Q: What does r²SCAN give for Y3Ru2Zn (space group P4/mmm, No. 123)?
A: The volume of the unit cell (6 atoms) is 123.8 Å³.

Q: What does r²SCAN give for YHf3N5 (space group C2/m)?
A: The volume of the unit cell (36 atoms) is 454.7 Å³ and the volume per atom is 12.63 Å³.

Task: estimate the r²SCAN result for Na2TiTeO6 (space group P-31c, No. 163).
Answer: volume of the unit cell 249.2 Å³, number of formula units Z 2 and volume per atom 12.46 Å³

Task: estimate the HSE06 result for Hg2ZnSSe2 (space group P3m1, No. 156).
Answer: volume of the unit cell (12 atoms) 313.5 Å³

Task: estimate the r²SCAN+D3(BJ) result for PtNiS4 (space group P-1).
Answer: volume of the unit cell 102.1 Å³ and number of formula units Z 1

Task: estimate the PBEsol result for Ru (space group Fm-3m).
Answer: volume of the unit cell (4 atoms) 53.52 Å³

Task: estimate the PBEsol result for Fr3AtI2Br3Cl3 (space group Cm, No. 8).
Answer: volume of the unit cell 910.8 Å³ and number of atoms in the cell 24

Task: estimate the r²SCAN result for Sr4AsP11 (space group P1).
Answer: volume of the unit cell 383.1 Å³ and number of atoms in the cell 16

Task: estimate the r²SCAN result for Ti2TaPd (space group P4/mmm, No. 123).
Answer: volume of the unit cell (4 atoms) 65.60 Å³

Q: What does PET-OMat-S+D3(BJ) (machine-learned potential) give for ScInAl2N4 (space group R-3m, No. 166)?
A: The volume of the unit cell (hexagonal axes) is 241.7 Å³ and the number of atoms in the cell is 24.

Task: estimate the EAM (force field) result for Ta5MoCo4 (space group P4/mmm, No. 123).
Answer: volume of the unit cell (Z = 1) 147.6 Å³

Task: estimate the r²SCAN result for Mg2TeSe (space group P4/mmm, No. 123).
Answer: volume of the unit cell 93.83 Å³ and number of atoms in the cell 4

Q: What does HSE06 give for Rh4Sb4SeS3 (space group R3)?
A: The volume of the unit cell (hexagonal axes) is 667.9 Å³, the number of formula units Z is 3 and the volume per atom is 18.55 Å³.

Task: estimate the PBEsol result for ramsdellite-type TiO2.
Answer: volume of the unit cell (12 atoms) 135.6 Å³ and volume per atom 11.30 Å³

Task: estimate the r²SCAN result for inverse perovskite Er3InN.
Answer: volume of the unit cell 105.9 Å³, number of formula units Z 1 and volume per atom 21.18 Å³

Q: What does PET-OMAD-S (machine-learned potential) give for Hf2ZrTiSi4 (space group Pm)?
A: The volume of the unit cell (8 atoms) is 130.9 Å³ and the volume per atom is 16.36 Å³.

Q: What does r²SCAN+SOC give for FrCdAs (space group P-6m2, No. 187)?
A: The volume of the unit cell is 108.7 Å³, the number of formula units Z is 1 and the volume per atom is 36.22 Å³.

Q: What does r²SCANh give for CaSnGeO5 (space group C2/c, No. 15)?
A: The volume of the unit cell (Z = 4) is 408.3 Å³.

Q: What does LDA give for rock-salt TiN?
A: The volume of the unit cell (8 atoms) is 72.73 Å³.

Q: What does MACE-MPA-0 (machine-learned potential) give for Hf2W3Mn (space group R-3m, No. 166)?
A: The volume of the unit cell (hexagonal axes) is 314.8 Å³ and the number of formula units Z is 3.

Q: What does GFN1-xTB (tight binding) give for Sn3Si (space group P3m1)?
A: The volume of the unit cell is 122.8 Å³ and the number of formula units Z is 1.

Task: estimate the r²SCAN result for K2Na3B3 (space group P-1, No. 2).
Answer: volume of the unit cell (32 atoms) 1043 Å³

Task: estimate the r²SCAN result for MgTi5Ga3 (space group P63/mcm).
Answer: volume of the unit cell (18 atoms) 291.8 Å³

Q: What does r²SCAN+SOC give for Zr3Pt2NiGe3 (space group P3m1, No. 156)?
A: The volume of the unit cell (Z = 1) is 167.9 Å³.